{"formula": "K₂LiRuF₆", "sg": "I4/mmm", "xc": "DFT-r2SCAN", "number of 3p electrons per potassium atom in filled states": 6.0, "K 3p-band center vs. VBM (occupied states) [eV]": -13.04, "number of 4d electrons per ruthenium atom in filled states": 6.0, "Ru 4d-band center vs. VBM (occupied states) [eV]": -2.43, "number of 2p electrons per fluorine atom in filled states": 5.7, "F 2p-band center vs. VBM (occupied states) [eV]": -5.22}
{"formula": "WCr₅", "sg": "Cmmm", "xc": "DFT-r2SCAN", "number of 5d electrons per tungsten atom in filled states": 5.0, "tungsten 5d band centre (filled states only, Fermi level at zero) [eV]": -2.92, "number of 3d electrons per chromium atom in filled states": 5.0, "chromium 3d band centre (filled states only, Fermi level at zero) [eV]": -2.44}
{"formula": "MoP₂O₇", "sg": "P2₁", "xc": "r2SCAN+U", "number of 4d electrons per molybdenum atom in filled states": 3.7, "Mo 4d-band center vs. VBM (occupied states) [eV]": -3.80, "number of 3p electrons per phosphorus atom in filled states": 1.1, "P 3p-band center vs. VBM (occupied states) [eV]": -6.49, "number of 2p electrons per oxygen atom in filled states": 5.0, "O 2p-band center vs. VBM (occupied states) [eV]": -4.12}
{"formula": "Rb₃PbNp₂O₉", "sg": "P3̄m1", "xc": "r2SCAN+U", "number of 6d electrons per neptunium atom in filled states": 1.7, "Np 6d-band center vs. VBM (occupied states) [eV]": -3.75, "number of 5f electrons per neptunium atom in filled states": 3.6, "Np 5f-band center vs. VBM (occupied states) [eV]": -2.23, "number of 2p electrons per oxygen atom in filled states": 4.7, "O 2p-band center vs. VBM (occupied states) [eV]": -2.69}
{"formula": "CaIrF₅", "sg": "C2/c", "xc": "DFT-r2SCAN", "number of 5d electrons per iridium atom in filled states": 6.9, "Ir 5d-band center vs. VBM (occupied states) [eV]": -2.12, "number of 2p electrons per fluorine atom in filled states": 5.7, "F 2p-band center vs. VBM (occupied states) [eV]": -5.35}
{"formula": "Mn4Rh8Ga3Ge", "sg": "R-3m", "xc": "DFT-r2SCAN", "number of 3d electrons per manganese atom in filled states": 5.5, "manganese 3d band centre (filled states only, Fermi level at zero) [eV]": -2.58, "number of 4d electrons per rhodium atom in filled states": 8.4, "rhodium 4d band centre (filled states only, Fermi level at zero) [eV]": -2.62, "number of 4s electrons per gallium atom in filled states": 1.2, "gallium 4s band centre (filled states only, Fermi level at zero) [eV]": -7.22}
{"formula": "CsCuZnSe₂", "sg": "Cmme", "xc": "r2SCAN+rVV10", "number of 4p electrons per selenium atom in filled states": 5.1, "Se 4p-band center vs. VBM (occupied states) [eV]": -2.55}
{"formula": "Rh₄Pt₂In₂B", "sg": "I4/mmm", "xc": "DFT-r2SCAN", "number of 5p electrons per indium atom in filled states": 2.0, "indium 5p band centre (filled states only, Fermi level at zero) [eV]": -3.92, "number of 2p electrons per boron atom in filled states": 2.4, "boron 2p band centre (filled states only, Fermi level at zero) [eV]": -5.23}
{"formula": "Ba₄Sb₃", "sg": "I4̄3d", "xc": "r2SCAN+rVV10", "number of 5p electrons per barium atom in filled states": 6.0, "barium 5p band centre (filled states only, Fermi level at zero) [eV]": -13.15, "number of 5s electrons per antimony atom in filled states": 1.8, "antimony 5s band centre (filled states only, Fermi level at zero) [eV]": -7.65, "number of 5p electrons per antimony atom in filled states": 4.8, "antimony 5p band centre (filled states only, Fermi level at zero) [eV]": -0.78}
{"formula": "GdBi₃O₄Cl₄", "sg": "Pmm2", "xc": "r2SCAN+rVV10", "number of 5d electrons per gadolinium atom in filled states": 1.2, "Gd 5d-band center vs. VBM (occupied states) [eV]": -2.58, "number of 4f electrons per gadolinium atom in filled states": 7.1, "Gd 4f-band center vs. VBM (occupied states) [eV]": -2.97, "number of 6s electrons per bismuth atom in filled states": 1.8, "Bi 6s-band center vs. VBM (occupied states) [eV]": -8.01}
{"formula": "Ca₂₈Al₁₁", "sg": "Imm2", "xc": "DFT-r2SCAN", "number of 3p electrons per aluminum atom in filled states": 3.8, "aluminum 3p band centre (filled states only, Fermi level at zero) [eV]": -0.98}
{"formula": "Cu7O4(TeO4)2(SO4)2", "sg": "P-1", "xc": "DFT-r2SCAN", "number of 3d electrons per copper atom in filled states": 9.0, "copper 3d band centre (filled states only, Fermi level at zero) [eV]": -3.11, "number of 5s electrons per tellurium atom in filled states": 1.4, "tellurium 5s band centre (filled states only, Fermi level at zero) [eV]": -9.08, "number of 5p electrons per tellurium atom in filled states": 1.8, "tellurium 5p band centre (filled states only, Fermi level at zero) [eV]": -4.93}
{"formula": "CaPdCuGa", "sg": "R3m", "xc": "DFT-r2SCAN", "number of 4p electrons per gallium atom in filled states": 2.8, "gallium 4p band centre (filled states only, Fermi level at zero) [eV]": -2.72}
{"formula": "KCeZnSe3", "sg": "Cmcm", "xc": "r2SCAN+rVV10", "number of 3p electrons per potassium atom in filled states": 6.0, "K 3p-band center vs. VBM (occupied states) [eV]": -14.51, "number of 5d electrons per cerium atom in filled states": 1.8, "number of 4f electrons per cerium atom in filled states": 1.3, "Ce 4f-band center vs. VBM (occupied states) [eV]": -0.27, "number of 3d electrons per zinc atom in filled states": 10}
{"formula": "BaNb₄O₅F", "sg": "P4/mmm", "xc": "DFT-r2SCAN", "number of 5p electrons per barium atom in filled states": 5.9, "barium 5p band centre (filled states only, Fermi level at zero) [eV]": -14.56, "number of 4d electrons per niobium atom in filled states": 3.5, "niobium 4d band centre (filled states only, Fermi level at zero) [eV]": -3.63, "number of 2p electrons per oxygen atom in filled states": 4.9, "oxygen 2p band centre (filled states only, Fermi level at zero) [eV]": -6.23}
{"formula": "Hf₆Rh₅Ir", "sg": "Immm", "xc": "DFT-r2SCAN", "number of 5d electrons per hafnium atom in filled states": 2.9, "hafnium 5d band centre (filled states only, Fermi level at zero) [eV]": -3.37, "number of 4d electrons per rhodium atom in filled states": 8.3, "rhodium 4d band centre (filled states only, Fermi level at zero) [eV]": -3.39, "number of 5d electrons per iridium atom in filled states": 7.9, "iridium 5d band centre (filled states only, Fermi level at zero) [eV]": -3.82}